Computed values

We ran r2SCAN+rVV10 on the (010) surface of BaPd2Se4 [P21/m] (ending in half a plane of PdSe2 over BaPdSe2, from the bulk band edges) and found that its surface electron affinity is 4.75 eV.